DFT results

When β-FeSe (P4/nmm) (at 300 K) is calculated with r2SCAN+rVV10, the frequency at 50% cumulative lattice thermal conductivity for 100 nm grains is 58 1/cm and the frequency at 90% cumulative lattice thermal conductivity for 100 nm grains is 197 1/cm.
We ran r2SCAN on calcium molybdenum oxide (I41/amd) (at 300 K) and found that its frequency at 50% cumulative lattice thermal conductivity for 100 nm grains is 67 1/cm and its frequency at 90% cumulative lattice thermal conductivity for 100 nm grains is 232 1/cm.
When ZnMnFe4O8 (zinc manganese iron oxide) (F-43m) (at 600 K) is calculated with r2SCAN+U, the frequency at 50% cumulative lattice thermal conductivity for 100 nm grains is 87 1/cm and the frequency at 90% cumulative lattice thermal conductivity for 100 nm grains is 235 1/cm.
When Pb2As2O5 (P21/c) (at 300 K) is calculated with r2SCAN, the frequency at 50% cumulative lattice thermal conductivity for 100 nm grains is 27 1/cm and the frequency at 90% cumulative lattice thermal conductivity for 100 nm grains is 145 1/cm.
We ran r2SCAN on ZnInPS (R3m) (at 300 K) and found that its frequency at 50% cumulative lattice thermal conductivity for 100 nm grains is 61 1/cm and its frequency at 90% cumulative lattice thermal conductivity for 100 nm grains is 104 1/cm.
We ran r2SCAN on Ac2BiIrO8 (P-1) (at 300 K) and found that its frequency at 50% cumulative lattice thermal conductivity for 100 nm grains is 59 1/cm and its frequency at 90% cumulative lattice thermal conductivity for 100 nm grains is 195 1/cm.
When CuAl2CrTi2S8 (Cm) (at 600 K) is calculated with r2SCAN, the frequency at 50% cumulative lattice thermal conductivity for 100 nm grains is 63 1/cm and the frequency at 90% cumulative lattice thermal conductivity for 100 nm grains is 144 1/cm.
When V9S8 (vanadium sulfide) (P1) (at 600 K) is calculated with r2SCAN, the frequency at 50% cumulative lattice thermal conductivity for 100 nm grains is 73 1/cm and the frequency at 90% cumulative lattice thermal conductivity for 100 nm grains is 143 1/cm.
When RbGdS2 (rubidium gadolinium sulfide) (R-3m) (at 600 K) is calculated with r2SCAN+rVV10, the frequency at 50% cumulative lattice thermal conductivity for 100 nm grains is 59 1/cm and the frequency at 90% cumulative lattice thermal conductivity for 100 nm grains is 111 1/cm.
We ran r2SCAN on Na2PtS2 (sodium platinum sulfide) (Cmc21) (at 300 K) and found that its frequency at 50% cumulative lattice thermal conductivity for 100 nm grains is 67 1/cm and its frequency at 90% cumulative lattice thermal conductivity for 100 nm grains is 134 1/cm.
When MgFeF4 (magnesium iron fluoride) (Cmmm) (at 300 K) is calculated with r2SCAN+U, the frequency at 50% cumulative lattice thermal conductivity for 100 nm grains is 119 1/cm and the frequency at 90% cumulative lattice thermal conductivity for 100 nm grains is 293 1/cm.
When BaLaAgTe2Se (Cmcm) (at 300 K) is calculated with r2SCAN+rVV10, the frequency at 50% cumulative lattice thermal conductivity for 100 nm grains is 38 1/cm and the frequency at 90% cumulative lattice thermal conductivity for 100 nm grains is 92 1/cm.
When SrCr2SnO6 (strontium chromium tin oxide) (R3) (at 600 K) is calculated with r2SCAN+U, the frequency at 50% cumulative lattice thermal conductivity for 100 nm grains is 75 1/cm and the frequency at 90% cumulative lattice thermal conductivity for 100 nm grains is 216 1/cm.
We ran r2SCAN on Ca2(Se2O5)(SeO3) (P-1) (at 300 K) and found that its frequency at 50% cumulative lattice thermal conductivity for 100 nm grains is 44 1/cm and its frequency at 90% cumulative lattice thermal conductivity for 100 nm grains is 198 1/cm.
When Ba3CaFe2O9 (barium calcium iron oxide) (P63/mmc) (at 300 K) is calculated with r2SCAN+U, the frequency at 50% cumulative lattice thermal conductivity for 100 nm grains is 73 1/cm and the frequency at 90% cumulative lattice thermal conductivity for 100 nm grains is 307 1/cm.
When SrGe2B2O8 (Pnma) (at 600 K) is calculated with r2SCAN, the frequency at 50% cumulative lattice thermal conductivity for 100 nm grains is 61 1/cm and the frequency at 90% cumulative lattice thermal conductivity for 100 nm grains is 264 1/cm.
When Ca3La3(BO3)5 (P63mc) (at 600 K) is calculated with r2SCAN, the frequency at 50% cumulative lattice thermal conductivity for 100 nm grains is 50 1/cm and the frequency at 90% cumulative lattice thermal conductivity for 100 nm grains is 254 1/cm.
When ordered BeTe0.5Se0.5 (P-4m2) (at 300 K) is calculated with r2SCAN, the frequency at 50% cumulative lattice thermal conductivity for 100 nm grains is 103 1/cm and the frequency at 90% cumulative lattice thermal conductivity for 100 nm grains is 158 1/cm.
When Rb2NiF4 (rubidium nickel fluoride) (I4/mmm) (at 300 K) is calculated with r2SCAN+U, the frequency at 50% cumulative lattice thermal conductivity for 100 nm grains is 58 1/cm and the frequency at 90% cumulative lattice thermal conductivity for 100 nm grains is 237 1/cm.
When zirconium disulphide (R-3m) (at 300 K) is calculated with r2SCAN+rVV10, the frequency at 50% cumulative lattice thermal conductivity for 100 nm grains is 87 1/cm and the frequency at 90% cumulative lattice thermal conductivity for 100 nm grains is 165 1/cm.
When LuTiO3Cl (C2/m) (at 300 K) is calculated with r2SCAN, the frequency at 50% cumulative lattice thermal conductivity for 100 nm grains is 74 1/cm and the frequency at 90% cumulative lattice thermal conductivity for 100 nm grains is 382 1/cm.
We ran r2SCAN+rVV10 on Mg3Se2S (Cc) (at 300 K) and found that its frequency at 50% cumulative lattice thermal conductivity for 100 nm grains is 62 1/cm and its frequency at 90% cumulative lattice thermal conductivity for 100 nm grains is 125 1/cm.
When MgIn2P2 (magnesium indium phosphide) (P63/mmc) (at 300 K) is calculated with r2SCAN, the frequency at 50% cumulative lattice thermal conductivity for 100 nm grains is 62 1/cm and the frequency at 90% cumulative lattice thermal conductivity for 100 nm grains is 207 1/cm.
When Al2(CN2)3 (R-3c) (at 300 K) is calculated with r2SCAN, the frequency at 50% cumulative lattice thermal conductivity for 100 nm grains is 133 1/cm and the frequency at 90% cumulative lattice thermal conductivity for 100 nm grains is 341 1/cm.
When MgNiF5 (P21/c) (at 300 K) is calculated with r2SCAN+U, the frequency at 50% cumulative lattice thermal conductivity for 100 nm grains is 70 1/cm and the frequency at 90% cumulative lattice thermal conductivity for 100 nm grains is 234 1/cm.
We ran r2SCAN+rVV10 on CrPSeS3 (C2/m) (at 300 K) and found that its frequency at 50% cumulative lattice thermal conductivity for 100 nm grains is 61 1/cm and its frequency at 90% cumulative lattice thermal conductivity for 100 nm grains is 153 1/cm.
When TmVO3 (Pnma) (at 300 K) is calculated with r2SCAN+U, the frequency at 50% cumulative lattice thermal conductivity for 100 nm grains is 77 1/cm and the frequency at 90% cumulative lattice thermal conductivity for 100 nm grains is 321 1/cm.
When ZnGaAsS (R3m) (at 600 K) is calculated with r2SCAN, the frequency at 50% cumulative lattice thermal conductivity for 100 nm grains is 68 1/cm and the frequency at 90% cumulative lattice thermal conductivity for 100 nm grains is 121 1/cm.
When scandium(III) tellurite (P63/m) (at 300 K) is calculated with r2SCAN, the frequency at 50% cumulative lattice thermal conductivity for 100 nm grains is 36 1/cm and the frequency at 90% cumulative lattice thermal conductivity for 100 nm grains is 164 1/cm.
We ran r2SCAN+rVV10 on InPSe2S2 (P1) (at 600 K) and found that its frequency at 50% cumulative lattice thermal conductivity for 100 nm grains is 36 1/cm and its frequency at 90% cumulative lattice thermal conductivity for 100 nm grains is 56 1/cm.
When SrZn2P2 (P-3m1) (at 300 K) is calculated with r2SCAN, the frequency at 50% cumulative lattice thermal conductivity for 100 nm grains is 80 1/cm and the frequency at 90% cumulative lattice thermal conductivity for 100 nm grains is 119 1/cm.
We ran r2SCAN+rVV10 on ordered Sn0.25Ge0.75S (Pm) (at 300 K) and found that its frequency at 50% cumulative lattice thermal conductivity for 100 nm grains is 64 1/cm and its frequency at 90% cumulative lattice thermal conductivity for 100 nm grains is 127 1/cm.